Task: estimate the r²SCAN+rVV10 result for BaAl2Te2Se2 [Cccm].
Answer: vibrational free energy (50 K) 29 meV/atom, vibrational free energy (100 K) 23 meV/atom, vibrational free energy (200 K) -1 meV/atom, vibrational free energy (298 K) -36 meV/atom, vibrational free energy (600 K) -186 meV/atom and vibrational free energy (1000 K) -444 meV/atom